{"formula": "In2CuRh", "sg": "P4/mmm, tetragonal", "xc": "PET-OMat-S (machine-learned potential)", "C11 [GPa]": 103.3, "C12 [GPa]": 104.9, "C13 [GPa]": 102.0, "C33 [GPa]": 113.7, "C44 [GPa]": 45.93}
{"formula": "VOBr2", "sg": "C2", "xc": "r2SCAN+rVV10", "calculated density [g/cm^3]": 4.45, "ΔE vs. competing phases [meV per atom]": -38, "E_coh [eV/atom]": 4.33}
{"formula": "WTaCN", "sg": "Pmm2, orthorhombic", "xc": "r2SCAN", "calculated density [g/cm^3]": 15.31, "ΔE vs. competing phases [meV per atom]": 30, "E_coh [eV/atom]": 7.82, "Fermi-level density of states [per eV per atom]": 0.12}
{"formula": "rock-salt rubidium chloride", "sg": "Fm-3m, cubic", "xc": "GW (G₀W₀@LDA)", "calculated E_g (direct) [eV]": 7.829, "experiment": "band gap 8.2 eV (NaCl type)"}
{"formula": "CuZr3", "sg": "P4/mmm, tetragonal", "xc": "phonons alone in r2SCAN, at 300 K", "electron mean free path λ at 300 K (r2SCAN) [nm]": 4.1}
{"formula": "Ga5P2As3", "sg": "I-4m2", "xc": "PBE", "electron effective mass m* [m_e]": 0.08}
{"formula": "MnHo4S7", "sg": "Cm, monoclinic", "xc": "r2SCAN", "remark": "4f moments left out", "net magnetization [μB/atom]": 0.00}
{"formula": "Zn2PbPI3", "sg": "Pm, monoclinic", "xc": "HSE06", "calculated minimum direct band gap [eV]": 2.67}
{"formula": "ThCr2Si2-type LuIr2Si2", "sg": "I4/mmm", "xc": "r2SCAN", "average volume per atom [Å³/atom]": 16.0}
{"formula": "TiAl (titanium aluminide)", "sg": "P-3m1, trigonal", "xc": "r2SCAN", "phonon-limited in-plane resistivity ρ_ab at 300 K [uOhm cm]": 31.50, "phonon contribution to the c-axis resistivity at 300 K [uOhm cm]": 106.4, "electron-phonon coupling constant λ": 0.656, "electron MFP at 300 K [nm]": 3.188, "experiment": "TiAl (phase not stated): resistivity 48.5 μΩ cm (fused sample)"}
{"formula": "V2Ta3C5", "sg": "Immm, orthorhombic", "xc": "PBEsol", "calculated VBM–CBM gap [eV]": 0.00}
{"formula": "rock-salt BaO", "sg": "Fm-3m", "xc": "WC", "directionally averaged hole effective mass (harmonic mean) [m_e]": 1.001}
{"formula": "Y2NH2", "sg": "P-3m1, trigonal", "xc": "optB86b-vdW", "calculated VBM–CBM gap [eV]": 0.00}
{"formula": "Be2CaP2", "sg": "P-3m1, trigonal", "case": "at the lattice parameters of CaBe2As2", "xc": "r2SCAN+D3(BJ)", "calculated VBM–CBM gap [eV]": 1.13}
{"formula": "Cs3BeI4Br", "sg": "I4/mcm", "xc": "r2SCAN", "formation energy from the elements [eV/atom]": -1.50}
{"formula": "Na2Sb2(C2O4)F6", "sg": "C2/c", "xc": "r2SCAN+rVV10", "G [GPa]": 17, "elastic modulus [GPa]": 44}
{"formula": "AgLi2Ge2", "sg": "I4_1/amd, tetragonal", "xc": "r2SCAN", "formation energy from the elements [eV/atom]": -0.24}
{"formula": "Li3NpN3", "sg": "Pm-3m", "xc": "r2SCAN", "net magnetization [μB/atom]": 0.00}
{"formula": "SnBa3N", "sg": "P6_3/mmc, hexagonal", "xc": "r2SCAN+rVV10", "calculated density [g/cm^3]": 5.37, "ΔE vs. competing phases [meV per atom]": 11, "E_coh [eV/atom]": 3.77, "Fermi-level density of states [per eV per atom]": 0.65}
{"formula": "BeMgF4", "sg": "I4_1/amd, tetragonal", "xc": "HSE06", "calculated minimum direct band gap [eV]": 10.26, "calculated density [g/cm^3]": 3.11, "ΔE vs. competing phases [meV per atom]": 57}
{"formula": "HgRaTeS", "sg": "Cmc2_1, orthorhombic", "xc": "r2SCAN with independent particles and vdW-DF-cx's gap", "high-frequency dielectric constant ε_∞ in the independent-particle approximation": 9.13, "polarization anisotropy of the absorption onset [eV]": 0.37}
{"formula": "HCl (hydrogen chloride)", "sg": "Cmc2_1, orthorhombic", "xc": "r2SCAN", "calculated minimum direct band gap [eV]": 6.45}
{"formula": "AlB2-type TiB2", "sg": "P6/mmm", "case": "+2% biaxial strain in the (0001) plane", "xc": "PBEsol", "minimum optical phonon frequency ω_min at the Γ point (imaginary modes negative) [cm^-1]": 508.9, "electron MFP at 300 K [nm]": 43.31}
{"formula": "AlInCu2O4", "sg": "P-3m1, trigonal", "case": "(10-10) surface plane, 10.6-Å-thick slab", "xc": "PBEsol", "surface energy [J/m^2]": 0.55}